With vdW-DF2, we obtain for Se₂V (space group R3̄m, no. 166) a cell volume V (hexagonal axes) of 213.7 Å³ and a number of atoms in the cell of 9.
Calculations on Hg₅S₂Se₃ (space group R3m, no. 160) with Stillinger-Weber (force field) yield a cell volume (hexagonal axes) of 806.1 Å³, a number of atoms in the cell of 30 and a volume per atom of 26.87 Å³.
With PBEsol, we obtain for Ru7Ir3 (space group P3m1) a conventional cell volume (Z = 1) of 135.4 Å³.
With r2SCAN, we obtain for B₂Fe₅Hf₂W (space group P4/mbm, no. 127) a unit cell volume (20 atoms) of 229.6 Å³.
Calculations on Y2Se3 (space group C2/c) with r2SCAN+rVV10 yield a conventional cell volume of 570.0 Å³, a number of atoms in the cell of 20 and a volume per atom of 28.50 Å³.
Calculations on hcp Pt (space group P6₃/mmc, no. 194) with SCAN+rVV10 yield a unit cell volume of 29.72 Å³, a number of atoms in the cell of 2 and a volume per atom of 14.86 Å³.
Calculations on Cd₂CuInS₄ (space group Pmn2₁, no. 31) with r2SCAN yield a unit-cell volume (Z = 2) of 371.8 Å³.
Calculations on Cd₄Se₅Sn (space group I4/mmm, no. 139) with r2SCAN yield a cell volume (Z = 2) of 477.1 Å³.
With SevenNet-0 (machine-learned potential), we obtain for O₂Ti-II (space group Pbcn, no. 60) a volume of the conventional unit cell (12 atoms) of 126.0 Å³.
Calculations on Cr₅FrSe₈ (space group C2/m, no. 12) with r2SCAN yield a unit cell volume (Z = 2) of 633.6 Å³.
With r2SCAN, we obtain for B₂FeW₂ (space group Immm, no. 71) a volume of the unit cell (10 atoms) of 103.4 Å³ and a volume per atom of 10.34 Å³.
Calculations on Cu₆LaNi₆ (space group Immm, no. 71) with r2SCAN yield a unit cell volume (Z = 2) of 328.1 Å³.
With PET-OMat-S (machine-learned potential), we obtain for Al₃HfSc (space group C2, no. 5) a volume of the unit cell (40 atoms) of 750.6 Å³.
With HSE06, we obtain for CaMgCd2Te4 (space group Pmn21) a unit cell volume (Z = 2) of 594.6 Å³.
Calculations on MgO₆Sc₂Si (space group R3̄, no. 148) with OFR2 yield a unit cell volume (hexagonal axes, 30 atoms) of 294.4 Å³.
Calculations on perovskite CaO₃Pb with r2SCAN yield a unit cell volume of 273.6 Å³ and a number of formula units Z of 4.
Calculations on CsCl-type HgNd with r2SCAN yield a volume of the unit cell of 55.44 Å³, a number of atoms in the cell of 2 and a volume per atom of 27.72 Å³.
Calculations on orthorhombic SSn (space group Pnma, no. 62) with PBE0 yield a volume of the unit cell of 202.2 Å³ and a number of formula units Z of 4.
With r2SCAN, we obtain for CaCdHf₂O₆ (space group R3̄, no. 148) a cell volume V (hexagonal axes, Z = 6) of 798.6 Å³.
Calculations on chalcopyrite AgGaSe₂ with HSE06 yield a unit-cell volume (Z = 4) of 402.1 Å³.
Calculations on BiIn₄P₂Sb (space group Pmm2, no. 25) with PET-OMat-S (machine-learned potential) yield a cell volume V of 256.5 Å³ and a number of formula units Z of 1.
Calculations on NbRu2Ti (space group Fm-3m) with PET-OMAD-S (machine-learned potential) yield a unit cell volume (16 atoms) of 237.5 Å³.
Calculations on Ti3Pt3GeSi2 (space group P-62m) with PBEsol yield a volume of the conventional unit cell (Z = 1) of 134.8 Å³ and a volume per atom of 14.98 Å³.
With PBEsol, we obtain for AlGa₂N₆Sc₃ (space group C2/m, no. 12) a cell volume of 245.2 Å³ and a number of formula units Z of 2.